Calculated properties

Task: estimate the r²SCAN, against HSE06's band edges result for Be replacing Al (Be_Al) in AgAlSnS4 [I-4].
Answer: defect's acceptor level, above the valence-band top 0.65 eV, defect's deepest level, from the nearer band edge 0.65 eV, peak energy of the acceptor's emission 1.80 eV and defect's classical barrier to capture 3.20 eV

Q: What does PET-OMAD-S (machine-learned potential) give for ordered Zr0.5Ti2.5Te2 [Cmmm] (remark: doubtful: it includes the strain energy of another functional's geometry)?
A: The energy of formation is -0.57 eV per atom.

Task: estimate the r2SCAN meta-GGA result for Li4MgSeO6 [C2].
Answer: nearest neighbours (Se–O) 1.80 Å, nearest neighbours (Li–O) 2.00 Å and nearest neighbours (Mg–O) 2.04 Å

Q: What does r²SCAN+rVV10 give for RbSrErBr6 [P-31c]?
A: The mean electron mass is 4.70 electron masses.

Task: estimate the r²SCAN+rVV10 result for Mg2TeSe [P3m1].
Answer: energy above hull 35 meV/atom, cohesive energy 3.43 eV/atom, density 3.58 g/cm³ and formation energy with spin-orbit coupling -1.211 eV/atom

Q: What does r²SCAN+rVV10 with HSE06 band edges give for an As vacancy (V_As) in SrMg2As2 [P-3m1] (remark: further charges may be stable)?
A: The emission width at 300 K (electron capture at charge +2) is 0.34 eV.

Task: estimate the r2SCAN meta-GGA result for Zn2Ga3Al4 [C2/m].
Answer: wavelength (dip in reflectance) 740 nm and reflectance (dip in reflectance) 86 %

Q: What does SevenNet-l3i5 (machine-learned potential) give for YGeBi [Cmcm]?
A: The volume is 26.3 Å³ per atom.

Q: What does r2SCAN meta-GGA give for SrNi4Zn8 [I4/mmm]?
A: The mean Bader charge (Sr) is 1.31 e, the mean Bader charge (Ni) is -0.40 e and the mean Bader charge (Zn) is 0.04 e.

Q: What does r2SCAN meta-GGA give for Sc2Rh5Sb [Pbam]?
A: The unscreened plasma energy of free electrons is 2.97 eV, the least unscreened plasma energy over polarisations is 2.51 eV, the lowest plasmon is 11.21 eV, the sunlight absorbed by an opaque piece is 44 %, the daylight through a 10 nm film is 15 % and the width of hyperbolic range is 0.00 eV.

Q: What does r2SCAN meta-GGA give for Sc2AuZn2 [I4mm]?
A: The unscreened plasma energy of free electrons is 2.84 eV, the least unscreened plasma energy over polarisations is 1.59 eV, the lowest plasmon is 12.50 eV, the plasmonic quality −ε1/ε2 at 633 nm is 0.15, the sunlight absorbed by an opaque piece is 43 % and the daylight through a 10 nm film is 21 %.

Q: What does r2SCAN meta-GGA give for Ce2Ac2O7 [Fd-3m]?
A: The rms displacement along one axis at 0 K (Ce) is 0.030 Å, the rms displacement along one axis at 0 K (Ac) is 0.030 Å and the rms displacement along one axis at 0 K (O) is 0.062 Å.

Q: What does r²SCAN+rVV10 with HSE06 band edges give for a native La interstitial (La_i) in La4Bi2S9 [Pnma] (remark: further charges may be stable)?
A: The transition level above valence band (+3/+2) is 1.56 eV, the transition level below conduction band (+3/+2) is 0.15 eV, the transition level above valence band (+2/+1) is 1.64 eV, the transition level below conduction band (+2/+1) is 0.07 eV, the transition level above valence band (+1/0) is 1.69 eV and the transition level below conduction band (+1/0) is 0.02 eV.

Q: What does r2SCAN meta-GGA give for Sr11Ru10O33 [P-1]?
A: The shear modulus is 81.1 GPa, the Young's modulus is 208 GPa, the Poisson ratio is 0.28, the density is 6.19 g/cm³, the hydrostatic bulk modulus is 161 GPa and the universal anisotropy index is 0.17.

Q: What does r2SCAN meta-GGA give for Co replacing Pt (Co_Pt) in Ba6PtAs2 [P-1] (1 of 4 replaced)?
A: The lattice constant a is 4.710 Å, the lattice constant b is 9.688 Å, the lattice constant c is 10.67 Å, the mean distance from the doped site to its 6 nearest neighbours is 3.071 Å and the change in volume per atom is -0.358 %.

Q: What does r²SCAN+rVV10 give for C5H6F6O2 [P1]?
A: The mean Bader charge (C) is 0.95 e, the mean Bader charge (H) is 0.27 e, the mean Bader charge (O) is -1.18 e and the mean Bader charge (F) is -0.67 e.